Simulation summary

We ran r²SCAN+rVV10 and r²SCAN on CdIn4I6 in P4/mnc and found that its Raman shift of the strongest line is 64 1/cm, its area % of the strongest Raman peak is 23, its Raman efficiency of the strongest peak is 1500 ×10⁻⁹ per cm per sr, its total Raman scattering efficiency is 6600 ×10⁻⁹ per cm per sr and its average ion-clamped dielectric constant is 7.64. We ran r2SCAN on BiB2O4(OH) in P31 and found that its Raman shift of the strongest line is 159 1/cm, its area % of the strongest Raman peak is 12, its Raman efficiency of the strongest peak is 89 ×10⁻⁹ per cm per sr, its total Raman scattering efficiency is 760 ×10⁻⁹ per cm per sr and its average ion-clamped dielectric constant is 3.92. When Ag3NbS4 in P-43m is calculated with r²SCAN+rVV10 and r²SCAN, the Raman shift of the strongest line is 274 1/cm, the area % of the strongest Raman peak is 44, the Raman efficiency of the strongest peak is 1200 ×10⁻⁹ per cm per sr, the total Raman scattering efficiency is 2700 ×10⁻⁹ per cm per sr and the average ion-clamped dielectric constant is 4.83. We ran r2SCAN on Cu2ZnO4 in I41/amd and found that its Raman shift of the strongest line is 670 1/cm, its area % of the strongest Raman peak is 78, its Raman efficiency of the strongest peak is 9100 ×10⁻⁹ per cm per sr, its total Raman scattering efficiency is 12000 ×10⁻⁹ per cm per sr and its average ion-clamped dielectric constant is 7.57. When Sr2SmSbO6 in P21/c is calculated with r2SCAN, the Raman shift of the strongest line is 729 1/cm, the area % of the strongest Raman peak is 35, the Raman efficiency of the strongest peak is 100 ×10⁻⁹ per cm per sr, the total Raman scattering efficiency is 300 ×10⁻⁹ per cm per sr and the average ion-clamped dielectric constant is 3.76. When La3(TeO6)(BO3) in P63 is calculated with r2SCAN, the Raman shift of the strongest line is 719 1/cm, the area % of the strongest Raman peak is 12, the Raman efficiency of the strongest peak is 51 ×10⁻⁹ per cm per sr, the total Raman scattering efficiency is 440 ×10⁻⁹ per cm per sr and the average ion-clamped dielectric constant is 3.80.